{"compound": "CeAcS3", "space_group": "Pnma", "method": "r2SCAN+rVV10", "formation energy relative to the convex hull [meV atom⁻¹]": 0.0, "cohesive energy (E_coh) [eV atom⁻¹]": 5.98, "mass per unit volume [g/cm³]": 5.95, "formation energy with SOC [eV atom⁻¹]": -2.491}
{"compound": "CaMg₂WN₄", "space_group": "Pmn2₁, no. 31", "method": "r2SCAN", "powder SHG coefficient [pm/V]": 3.61, "largest second-harmonic generation d coefficient for all-parallel polarisations [pm/V]": 4.86, "Miller coefficient [pm/V]": 0.075}
{"compound": "Ca3PbSe4", "space_group": "I4/mmm", "method": "r2SCAN+rVV10", "mass per unit volume [g/cm³]": 5.00, "signed distance to the hull of all other phases (positive above) [meV atom⁻¹]": 14, "cohesive energy (E_coh) [eV atom⁻¹]": 4.48}
{"compound": "anatase TiO2", "space_group": "I41/amd", "system": "Fe on Ti's site", "method": "HSE06", "zero-phonon transition energy for electron capture by the q = 0 defect [eV]": 2.71, "Franck–Condon shift for electron capture at charge 0 [eV]": 1.13, "average vibrational quantum for electron capture by a centre of charge 0 [meV]": 78, "Huang–Rhys factor S (lower bound, electron capture, q = 0)": 14.4, "classical activation energy for non-radiative electron capture by a centre of charge 0 [eV]": 0.55, "emission peak energy for radiative electron capture in charge state 0 [eV]": 1.58}
{"compound": "OsO₂", "space_group": "P4₂/mnm, no. 136", "method": "MS2", "Os spin magnetic moment ms [Bohr magnetons]": 0.00}
{"compound": "Y2SnAt2", "space_group": "R-3m", "method": "r2SCAN+rVV10", "volume per atom [A^3/atom]": 36}
{"compound": "(100)-oriented BaRh₂In₅ surface", "space_group": "Immm, no. 71", "system": "top layer BaRh₂In₅, then BaRh₂In₅", "method": "r2SCAN", "surface energy [J m⁻²]": 0.9}
{"compound": "CaGa₂S₄", "space_group": "Cccm, no. 66", "system": "negative charge carriers (e⁻)", "method": "HSE06 with spin–orbit coupling", "thermoelectric power (TEP) at 300 K with doping of 1e+18 per cubic centimetre [μV K⁻¹]": -517, "thermoelectric power (TEP) at 300 K with doping of 1e+19 per cubic centimetre [μV K⁻¹]": -321, "thermoelectric power (TEP) at 300 K with doping of 1e+20 per cubic centimetre [μV K⁻¹]": -147}
{"compound": "Cs2RhCl6", "space_group": "Fm-3m", "method": "HSE06", "computed bandgap [eV]": 1.5}
{"compound": "Ta2Ru3Pt3", "space_group": "Pmmm", "method": "r2SCAN", "number of electrons in occupied 5d states per Ta atom": 3.8, "DOS-weighted average of E − EF over occupied Ta 5d states [eV]": -3.48, "number of electrons in occupied 4d states per Ru atom": 7.3, "DOS-weighted average of E − EF over occupied Ru 4d states [eV]": -2.70, "number of electrons in occupied 5d states per Pt atom": 8.8, "DOS-weighted average of E − EF over occupied Pt 5d states [eV]": -4.35}
{"compound": "Na₄Ca₂SiAs₄", "space_group": "Cc, no. 9", "method": "r2SCAN+rVV10", "zz component of the Si electric-field-gradient tensor in its principal axis system [×10²¹ V/m²]": -0.92, "electric field gradient asymmetry η at the silicon nucleus": 0.77}
{"compound": "ScPtF₆", "space_group": "P1̄, no. 2", "method": "r2SCAN+SOC", "volume per atom [A^3/atom]": 14}
{"compound": "LaZnFeSnO₆", "space_group": "Pc, no. 7", "method": "r2SCAN+U and HSE06", "position of the strongest infrared absorption band [1/cm]": 371, "highest infrared intensity among the vibrational modes [km/mol]": 1078, "combined IR intensity of all vibrational modes [km/mol]": 8802, "highest polar LO phonon frequency [1/cm]": 763}
{"compound": "Li₃SbSe₄", "space_group": "I4̄2m, no. 121", "method": "r2SCAN with spin–orbit coupling", "split-off energy Δso [eV]": 0.38, "valence-band spin splitting [meV]": 0.00, "magnitude of the conduction-band spin splitting [meV]": 0.00, "spin-splitting strength α in the conduction band [eV Å]": 0.12}
{"compound": "Tl₂Cu₂NiF₆", "space_group": "C2/m, no. 12", "method": "r2SCAN+U shifted to the HSE06 gap", "direct optical absorption onset E_onset at 1 μm⁻¹ [eV]": 3.30, "computed offset of the absorption onset above the band gap [eV]": 0.26, "direct optical absorption onset E_onset at 10 μm⁻¹ [eV]": 4.03, "optical absorption coefficient for vertical transitions at a wavelength of 589 nm [per μm]": 0.00, "theoretical maximum power conversion efficiency of a 0.5 μm thick solar cell from direct absorption [%]": 2.1}
{"compound": "Mg₂CdTeSe₂", "space_group": "Cmc2₁, no. 36", "method": "r2SCAN's bands fitted to HSE06's (with spin-orbit coupling)", "energy gap Eg of the band structure used, at the HSE06+SOC level [eV]": 2.63}
{"compound": "LaCu₂SnSb", "space_group": "P4/nmm, no. 129", "method": "r2SCAN", "number of electrons in occupied 5p states per Sb atom": 3.9, "DOS-weighted average of E − EF over occupied Sb 5p states [eV]": -3.64}
{"compound": "Fm3̄m Rh (111)/P6₃/mmc Os (0001) interface", "method": "r2SCAN+rVV10", "W_sep [J m⁻²]": 6.25, "minimum atom–atom distance between film and substrate [angstrom]": 2.66, "ΔΦ (Rh relative to Os) [eV]": -0.284}
{"compound": "wurtzite ZnO", "space_group": "P63mc", "system": "S on O's site next to interstitial Li", "method": "HSE06", "total magnetisation (charge state +1) [Bohr magnetons]": 0}
{"compound": "CoC₂N₂S₂", "space_group": "P1̄, no. 2", "method": "r2SCAN+rVV10", "remark": "doubtful", "CBM effective mass [m₀]": 2.66}
{"compound": "CaNbO₄", "space_group": "P1̄, no. 2", "system": "negative charge carriers (e⁻)", "method": "HSE06 with spin–orbit coupling", "thermoelectric power (TEP) at 600 K with doping of 1e+18 per cubic centimetre [μV K⁻¹]": -754, "thermoelectric power (TEP) at 600 K with doping of 1e+19 per cubic centimetre [μV K⁻¹]": -556, "thermoelectric power (TEP) at 600 K with doping of 1e+20 per cubic centimetre [μV K⁻¹]": -358, "thermoelectric power (TEP) at 600 K with doping of 1e+21 per cubic centimetre [μV K⁻¹]": -166}
{"compound": "Mg₂N", "space_group": "R3̄m, no. 166", "method": "optB86b-vdW", "mass per unit volume [g/cm³]": 2.25, "signed distance to the hull of all other phases (positive above) [meV atom⁻¹]": 147, "total density of states (TDOS) at EF [per eV per atom]": 0.28}
{"compound": "Au₂(SeO₃)₂(SeO₄)", "space_group": "Cmc2₁, no. 36", "system": "Sr(Au) center, at the chemical potentials of the host's decomposition phases", "method": "r2SCAN+rVV10 with HSE06 band edges", "remark": "further charges may be stable", "formation energy in the 0 charge state with the Fermi level at the valence band maximum [eV]": 2.95, "formation energy in the -1 charge state with the Fermi level at the valence band maximum [eV]": 4.38}
{"compound": "Ti3Te4", "space_group": "C2/m", "method": "r2SCAN", "formation energy from the elements [eV atom⁻¹]": -0.8}
{"compound": "Sc₄OsCl₄", "space_group": "C2/c, no. 15", "system": "free holes", "method": "HSE06 with spin–orbit coupling", "max. power factor/τ (T = 300 K) [×10¹⁰ W/(m K² s)]": 8.9, "max. power factor/τ (T = 600 K) [×10¹⁰ W/(m K² s)]": 14, "max. power factor/τ (T = 900 K) [×10¹⁰ W/(m K² s)]": 19}
{"compound": "TbAuGe", "space_group": "P6₃mc, no. 186", "method": "HSE06", "remark": "4f levels left out", "computed bandgap [eV]": 0.0}
{"compound": "TlPbDyBr₆", "space_group": "P3̄1c, no. 163", "method": "r2SCAN+rVV10", "remark": "4f levels left out", "computed minimum direct band gap [eV]": 3.89}
{"compound": "a-In–Ga–Zn–O (14.3 at.% In, 14.3 at.% Ga, 14.3 at.% Zn and 57.1 at.% O)", "system": "Se(In) center", "method": "HSE06", "remark": "this method failed its lab check; a learned potential made the glass; often metastable", "SD of the (+1/0) level above EV over sites [eV]": 0.31}
{"compound": "Cs₂ZnSiTe₄", "space_group": "I4̄2m, no. 121", "method": "r2SCAN", "volume per atom [A^3/atom]": 37}
{"compound": "NiRh₄Ir₇", "space_group": "P1̄, no. 2", "method": "r2SCAN", "N(EF) [per eV per atom]": 1.15}
{"compound": "interfacial tin impurity on silicon lattice sites, epitaxial CoSi₂(111) on Si(111), type B", "system": "impurity sheet density 1.95×10¹⁴ cm⁻²", "method": "r2SCAN", "remark": "the contact is strongly strained; an idealized interface; this method failed its lab check", "site energy w.r.t. the main interface site (substitutional, bulk-like Si) [eV]": 0.31, "substitutional dopant energy in the sixth silicon atomic layer from the interface, referenced to the primary interface site [eV]": 0.31, "relative energy (Si site in the 3rd Si atomic layer vs. main interface site) [eV]": 0.32, "relative energy (Si site in the 2nd Si atomic layer vs. main interface site) [eV]": 0.05, "energy of the substitutional solute in the first atomic layer on the Si side, relative to the primary interface site [eV]": 0.00, "site energy w.r.t. the main interface site (substituting for Si, 1st CoSi₂ atomic layer) [eV]": 0.74}
{"compound": "(100)-oriented Fe₄GaS₈ surface", "space_group": "F4̄3m, no. 216", "method": "r2SCAN", "work function [eV]": 5.5}